Compound; Symmetry; Case; Method; Result
Heusler InPd2Y; -; -; r2SCAN; "E_above_hull 10 meV per atom; atomization energy per atom 4.55 eV atom⁻¹; DOS(E_F) 0.48 per eV per atom; unrenormalised electronic heat capacity coefficient 4.52 mJ/(mol K²); crystallographic density D_x 8.99 g cm⁻³"
Ag2SbS3; Immm; -; r2SCAN; "E_above_hull 46 meV per atom; atomization energy per atom 3.03 eV atom⁻¹; DOS(E_F) 0.38 per eV per atom; unrenormalised electronic heat capacity coefficient 5.40 mJ/(mol K²); crystallographic density D_x 6.03 g cm⁻³; spin-orbit-corrected formation energy per atom -0.164 eV atom⁻¹"
NdLiGeO4; Pbcn; -; r2SCAN; "heat capacity C_v at 50 K 17.5 J/(mol K); heat capacity C_v at 100 K 51.1 J/(mol K); heat capacity C_v at 200 K 102.9 J/(mol K); heat capacity C_v at 298 K 130.9 J/(mol K); heat capacity C_v at 600 K 161.0 J/(mol K); heat capacity C_v at 1000 K 169.4 J/(mol K)"
Y2CaSi2; P4/mbm; -; r2SCAN; "E_above_hull 31 meV per atom; atomization energy per atom 4.65 eV atom⁻¹; DOS(E_F) 0.34 per eV per atom; unrenormalised electronic heat capacity coefficient 4.05 mJ/(mol K²); crystallographic density D_x 3.76 g cm⁻³"
AlFe3C; R-3m; -; r2SCAN; "heat capacity C_v at 50 K 14.5 J/(mol K); heat capacity C_v at 100 K 49.0 J/(mol K); heat capacity C_v at 200 K 85.0 J/(mol K); heat capacity C_v at 298 K 101.0 J/(mol K); heat capacity C_v at 600 K 117.0 J/(mol K); heat capacity C_v at 1000 K 122.0 J/(mol K)"
Ti4ZnN3; P63/mmc; -; r²SCAN, harmonic; "upper edge divided by lower edge of the lowest-frequency gap in the r2SCAN phonon spectrum (set to 1 without a gap) 1.32; zero-point energy (r2SCAN) 66.2 meV per atom; vibrational entropy S_vib at 298 K (r2SCAN) 148.8 J/(mol K)"
Mg3Al14O24; Cm; -; r2SCAN; "heat capacity C_v at 50 K 20 J/(mol K); heat capacity C_v at 100 K 135 J/(mol K); heat capacity C_v at 200 K 447 J/(mol K); heat capacity C_v at 298 K 660 J/(mol K); heat capacity C_v at 600 K 902 J/(mol K); heat capacity C_v at 1000 K 976 J/(mol K)"
Mg2SrF6; P-31m; -; r2SCAN; "heat capacity C_v at 50 K 32.4 J/(mol K); heat capacity C_v at 100 K 84.6 J/(mol K); heat capacity C_v at 200 K 156.6 J/(mol K); heat capacity C_v at 298 K 187.2 J/(mol K); heat capacity C_v at 600 K 214.2 J/(mol K); heat capacity C_v at 1000 K 220.5 J/(mol K)"
FeMnSc2CGe2; Cm; -; PBEsol+DMFT; coefficient of the T-linear term in the electronic heat capacity 23.009 mJ/(mol K²)
(1 1 0) CrW surface; Pm-3m; 4.2 Å thick; PBEsol+DMFT; coefficient of the T-linear term in the electronic heat capacity 7.120 mJ/(mol K²)
SrAl4S7; Pmn21; -; r2SCAN; "vibrational entropy S_vib at T = 50 K 35 J/(mol K); vibrational entropy S_vib at T = 100 K 102 J/(mol K); vibrational entropy S_vib at T = 200 K 223 J/(mol K); vibrational entropy S_vib at T = 298 K 318 J/(mol K); vibrational entropy S_vib at T = 600 K 509 J/(mol K); vibrational entropy S_vib at T = 1000 K 658 J/(mol K)"
Ga3Zr5O; P63/mcm; -; r2SCAN; "E_above_hull 0.0 meV per atom; atomization energy per atom 5.60 eV atom⁻¹; DOS(E_F) 0.54 per eV per atom; unrenormalised electronic heat capacity coefficient 11.43 mJ/(mol K²); crystallographic density D_x 7.08 g cm⁻³"